Cs4Na4Sb (space group I4/m) was studied in r2SCAN meta-GGA, where its formation energy per atom equals -0.12 eV/atom.

Within r2SCAN meta-GGA, SrAu5 (space group P6/mmm) is found to have a formation energy per atom of -0.48 eV/atom.

Within SevenNet-0 (machine-learned potential), Mo8Al (space group C2/m) is found to have a formation energy per atom of -0.04 eV/atom.

HoAl$_3$Cl$_{12}$ (space group P3$_1$12) was studied in r²SCAN+rVV10, where its formation energy per atom equals -2.03 eV/atom.

Nb$_7$Te$_{12}$ (space group C2/m) was studied in r²SCAN+rVV10, where its formation energy per atom equals -0.54 eV/atom.

Within optB86b-vdW, NaVSi$_2$O$_6$ (space group C2/c) is found to have a formation energy per atom of -2.67 eV/atom.

Within r2SCAN meta-GGA, La$_3$Ag$_9$Al$_2$ (space group Immm) is found to have a formation energy per atom of -0.24 eV/atom.

Within r²SCAN+rVV10, Na$_2$DyCl$_5$ (space group Pnma) is found to have a formation energy per atom of -2.43 eV/atom.

Within r2SCAN meta-GGA, Mo$_3$Al$_2$Ge$_4$ (space group C2) is found to have a formation energy per atom of -0.21 eV/atom.

SnTe3 (space group P4/mmm) was studied in SCAN+rVV10, where its formation energy per atom equals -0.08 eV/atom.

Within r2SCAN meta-GGA, TiBi$_2$ (space group Fddd) is found to have a formation energy per atom of -0.16 eV/atom.

Within DFT-LDA, Sc5Co4Ga (space group P4/mmm) (remark: doubtful: it includes the strain energy of another functional's geometry) is found to have a formation energy per atom of -0.47 eV/atom.

Rb$_2$AgHgBr$_5$ (space group Cmc2$_1$) was studied in r²SCAN+rVV10, where its formation energy per atom equals -1.16 eV/atom.

LaGaAl (space group P6$_3$/mmc) was studied in r2SCAN meta-GGA, where its formation energy per atom equals -0.70 eV/atom.

Within r²SCAN+U, CaBiFeTiO6 (space group R3) is found to have a formation energy per atom of -2.46 eV/atom.

In$_2$Ga$_3$P$_2$As$_3$ (space group R3m) was studied in DFT-LDA, where its formation energy per atom equals -0.26 eV/atom.